DFT results

Q: What does r2SCAN+rVV10 give for Mg2Bi (P4/nmm)?
A: The distance to the convex hull is 91 meV/atom, the cohesive energy E$_c$ is 2.23 eV per atom, the density of states at the Fermi level is 0.41 per eV per atom, the Sommerfeld parameter γ from the bare DOS at E$_F$ is 2.88 mJ/(mol K²), the ρ$_{calc}$ is 5.61 g/cm³ and the ΔE$_f$ with SOC is -0.144 eV per atom.

Q: What does hybrid HSE06, quasi-harmonic to first order, at constant pressure, with the electrons' part, if any give for orthorhombic Pb$_3$GeO$_8$ (Immm)?
A: The specific heat at constant pressure at 300 K calculated with HSE06 is 236 J/(mol K).

Q: What does DFT-r2SCAN give for Mo2Cr4Zn3C3 (C2/c)?
A: The distance to the convex hull is 88 meV/atom, the cohesive energy E$_c$ is 4.38 eV per atom, the density of states at the Fermi level is 0.52 per eV per atom, the Sommerfeld parameter γ from the bare DOS at E$_F$ is 14.8 mJ/(mol K²) and the ρ$_{calc}$ is 7.43 g/cm³.

Q: What does r2SCAN+rVV10 give for amorphous 66.7SiO$_2$–19.3K$_2$O–14B$_2$O$_3$ (mol%) (remark: a learned potential made the glass)?
A: The lattice vibrational entropy at 300 K is 2.20 k_B per atom and the zero-point vibrational energy (ZPVE) is 96.4 meV/atom.

Task: estimate the r2SCAN+rVV10 result for tetragonal ZnCuAgGeTe$_4$ (I$\bar{4}$).
Answer: vibrational entropy at 50 K 63.2 J/(mol K), vibrational entropy at 100 K 147.2 J/(mol K), vibrational entropy at 200 K 265.6 J/(mol K), vibrational entropy at 298 K 340.8 J/(mol K), vibrational entropy at 600 K 478.4 J/(mol K) and vibrational entropy at 1000 K 579.2 J/(mol K)

Task: estimate the DFT-r2SCAN result for monoclinic CoYCa (C2/m).
Answer: distance to the convex hull 99 meV/atom, cohesive energy E$_c$ 3.62 eV per atom, density of states at the Fermi level 0.62 per eV per atom, Sommerfeld parameter γ from the bare DOS at E$_F$ 4.38 mJ/(mol K²) and ρ$_{calc}$ 3.80 g/cm³

Q: What does DFT-r2SCAN give for Ba5Gd8Zn4O21 (I4/m)?
A: The vibrational entropy at 50 K is 87 J/(mol K), the vibrational entropy at 100 K is 293 J/(mol K), the vibrational entropy at 200 K is 684 J/(mol K), the vibrational entropy at 298 K is 988 J/(mol K), the vibrational entropy at 600 K is 1596 J/(mol K) and the vibrational entropy at 1000 K is 2067 J/(mol K).

Q: What does DFT-r2SCAN give for monoclinic PtZnCa$_2$O$_6$ (P2$_1$/c)?
A: The distance to the convex hull is 78 meV/atom, the cohesive energy E$_c$ is 4.65 eV per atom, the density of states at the Fermi level is 0.42 per eV per atom, the Sommerfeld parameter γ from the bare DOS at E$_F$ is 10.0 mJ/(mol K²), the ρ$_{calc}$ is 6.26 g/cm³ and the ΔE$_f$ with SOC is -1.839 eV per atom.

Task: estimate the PBEsol+DMFT result for hexagonal TiSrB$_4$ (P6/mmm).
Answer: electronic specific heat coefficient 5.556 mJ/(mol K²)

Q: What does DFT-r2SCAN give for orthorhombic Ru$_6$Nb$_5$Sb (Immm)?
A: The distance to the convex hull is 75 meV/atom, the cohesive energy E$_c$ is 6.32 eV per atom, the density of states at the Fermi level is 0.68 per eV per atom, the Sommerfeld parameter γ from the bare DOS at E$_F$ is 19.1 mJ/(mol K²), the ρ$_{calc}$ is 10.41 g/cm³ and the ΔE$_f$ with SOC is -0.283 eV per atom.

Task: estimate the DFT-r2SCAN result for tetragonal Zn$_4$NbSc$_5$ (P4/mmm).
Answer: distance to the convex hull 61 meV/atom, cohesive energy E$_c$ 3.52 eV per atom, density of states at the Fermi level 0.81 per eV per atom, Sommerfeld parameter γ from the bare DOS at E$_F$ 19.0 mJ/(mol K²) and ρ$_{calc}$ 5.09 g/cm³

Task: estimate the DFT-r2SCAN result for orthorhombic AuCoNb (Cmcm).
Answer: distance to the convex hull 53 meV/atom, cohesive energy E$_c$ 4.93 eV per atom, density of states at the Fermi level 0.53 per eV per atom, Sommerfeld parameter γ from the bare DOS at E$_F$ 3.78 mJ/(mol K²), ρ$_{calc}$ 12.55 g/cm³ and ΔE$_f$ with SOC -0.089 eV per atom

Q: What does DFT-r2SCAN give for monoclinic Pd$_2$Ni$_2$Zr$_2$HfAs$_4$ (Pm)?
A: The distance to the convex hull is 28 meV/atom, the cohesive energy E$_c$ is 5.11 eV per atom, the density of states at the Fermi level is 0.12 per eV per atom, the Sommerfeld parameter γ from the bare DOS at E$_F$ is 3.1 mJ/(mol K²), the ρ$_{calc}$ is 8.77 g/cm³ and the ΔE$_f$ with SOC is -0.861 eV per atom.

Q: What does self-consistent phonons (a learned potential corrected by r2SCAN, on DFT's structure as the potential relaxed it when warm) give for Ag2InGaS4 (I-4)?
A: The vibrational entropy at 300 K from SCPH with an r2SCAN-corrected machine-learning potential is 287.2 J/(mol K), the SCPH phonon free energy at 300 K using a machine-learned potential corrected to r2SCAN is -27.8 meV/atom, the SCPH volume V at T = 300 K with an interatomic potential corrected to the r2SCAN level is 23.22 Å³/atom and the SCPH anharmonicity parameter σ at T = 300 K with an interatomic potential corrected to the r2SCAN level is 0.281.

Q: What does DFT-r2SCAN give for triclinic Ni$_2$Fe$_2$Cr (P$\bar{1}$)?
A: The distance to the convex hull is 140 meV/atom, the cohesive energy E$_c$ is 4.37 eV per atom, the density of states at the Fermi level is 0.86 per eV per atom, the Sommerfeld parameter γ from the bare DOS at E$_F$ is 10.10 mJ/(mol K²) and the ρ$_{calc}$ is 8.03 g/cm³.

Q: What does DFT-r2SCAN give for orthorhombic Co$_3$FeMn$_4$ (Immm)?
A: The distance to the convex hull is 58 meV/atom, the cohesive energy E$_c$ is 4.14 eV per atom, the density of states at the Fermi level is 0.25 per eV per atom, the Sommerfeld parameter γ from the bare DOS at E$_F$ is 4.64 mJ/(mol K²) and the ρ$_{calc}$ is 7.76 g/cm³.

Task: estimate the DFT-r2SCAN result for trigonal IrRhRaO$_6$ (P312).
Answer: distance to the convex hull 31 meV/atom, cohesive energy E$_c$ 4.82 eV per atom, density of states at the Fermi level 0.21 per eV per atom, Sommerfeld parameter γ from the bare DOS at E$_F$ 4.50 mJ/(mol K²), ρ$_{calc}$ 7.38 g/cm³ and ΔE$_f$ with SOC -1.386 eV per atom

Task: estimate the DFT-r2SCAN result for NbPt5Cu (P4/mmm).
Answer: distance to the convex hull 77 meV/atom, cohesive energy E$_c$ 5.96 eV per atom, density of states at the Fermi level 0.88 per eV per atom, Sommerfeld parameter γ from the bare DOS at E$_F$ 14.56 mJ/(mol K²), ρ$_{calc}$ 17.13 g/cm³ and ΔE$_f$ with SOC -0.408 eV per atom

Task: estimate the PBEsol+DMFT result for a (11-20) film of SrIrNiZn (about 8 Å thick).
Answer: electronic specific heat coefficient 8.940 mJ/(mol K²)

Task: estimate the DFT-PBEsol result for L12 ZrAl3 (Pm-3m).
Answer: lowest Γ-point phonon frequency excluding acoustic modes (imaginary reported as negative) 214.5 1/cm, linear CTE α$_{avg}$ (300 K) 11.25 10⁻⁶/K, Gruneisen gamma at 300 K 1.652, heat capacity C$_p$ at 300 K 92.16 J/(mol K) and S at 298.15 K 100.16 J/(mol K)
Measurements on ZrAl3 (tetragonal, I4/mmm) find a linear thermal expansion coefficient of 12.1 10⁻⁶/K.

Q: What does DFT-r2SCAN give for monoclinic MgWO$_4$ (magnesium tungstate) (P2/c)?
A: The heat capacity C$_v$ at 50 K is 14.4 J/(mol K), the heat capacity C$_v$ at 100 K is 40.8 J/(mol K), the heat capacity C$_v$ at 200 K is 83.4 J/(mol K), the heat capacity C$_v$ at 298 K is 107.4 J/(mol K), the heat capacity C$_v$ at 600 K is 135.6 J/(mol K) and the heat capacity C$_v$ at 1000 K is 144.0 J/(mol K).
In the lab, MgWO4 (P2/c) shows a heat capacity of 26.14 cal/(mol K) (298 K).

Task: estimate the PBEsol+DMFT result for the (1 1 0) tetragonal Co$_3$Ir$_2$ surface (I4/mmm) (3.7 Å film).
Answer: electronic specific heat coefficient 156.60 mJ/(mol K²)

Task: estimate the r2SCAN+U, harmonic result for La2MgNiO6 (C2/m).
Answer: first phononic bandgap edge ratio f$_{upper}$/f$_{lower}$ from r2SCAN+U (1 when there is no gap) 1.1, zero-point vibrational energy (ZPVE) calculated with r2SCAN+U 64.4 meV/atom and vibrational entropy at 298 K (r2SCAN+U) 198 J/(mol K)

Task: estimate the DFT-r2SCAN result for trigonal ordered EuCd$_{0.5}$Zn$_{0.5}$Ge (P3m1).
Answer: distance to the convex hull 40 meV/atom, cohesive energy E$_c$ 3.04 eV per atom, density of states at the Fermi level 0.20 per eV per atom, Sommerfeld parameter γ from the bare DOS at E$_F$ 1.41 mJ/(mol K²) and ρ$_{calc}$ 7.34 g/cm³

Q: What does PBEsol+DMFT give for tetragonal AlCuMo$_2$ (I4/mmm) (on the lattice of V2CuAl)?
A: The electronic specific heat coefficient is 4.856 mJ/(mol K²).

Q: What does PBEsol+DMFT give for ZrTi4Fe5 (P4/mmm)?
A: The electronic specific heat coefficient is 12.67 mJ/(mol K²).

Q: What does DFT-r2SCAN give for orthorhombic Ta$_2$SrLi$_2$O$_7$ (Cmcm)?
A: The heat capacity C$_v$ at 50 K is 35 J/(mol K), the heat capacity C$_v$ at 100 K is 98 J/(mol K), the heat capacity C$_v$ at 200 K is 188 J/(mol K), the heat capacity C$_v$ at 298 K is 233 J/(mol K), the heat capacity C$_v$ at 600 K is 278 J/(mol K) and the heat capacity C$_v$ at 1000 K is 292 J/(mol K).

Q: What does PBEsol+DMFT give for trigonal In$_5$Cu$_3$Co$_2$ (P3m1) (at 12 GPa)?
A: The electronic specific heat coefficient is 35.42 mJ/(mol K²).

Task: estimate the DFT-r2SCAN result for tetragonal AlZnTi$_6$ (P4/mmm).
Answer: distance to the convex hull 20 meV/atom, cohesive energy E$_c$ 4.34 eV per atom, density of states at the Fermi level 0.87 per eV per atom, Sommerfeld parameter γ from the bare DOS at E$_F$ 16.48 mJ/(mol K²) and ρ$_{calc}$ 4.81 g/cm³

Task: estimate the PBEsol+DMFT result for tetragonal FeNb$_5$ (P4/mmm) (-0.8% biaxial strain in the (001) plane).
Answer: electronic specific heat coefficient 19.926 mJ/(mol K²)

Q: What does DFT-r2SCAN give for Ba2SrCaAu (P4/mmm)?
A: The distance to the convex hull is 70 meV/atom, the cohesive energy E$_c$ is 2.59 eV per atom, the density of states at the Fermi level is 0.76 per eV per atom, the Sommerfeld parameter γ from the bare DOS at E$_F$ is 8.90 mJ/(mol K²), the ρ$_{calc}$ is 3.88 g/cm³ and the ΔE$_f$ with SOC is -0.312 eV per atom.

Q: What does r2SCAN+rVV10 give for amorphous Ta54Si18Hf17Al11 oxide (remark: a learned potential made the glass)?
A: The lattice vibrational entropy at 300 K is 2.26 k_B per atom and the zero-point vibrational energy (ZPVE) is 78.4 meV/atom.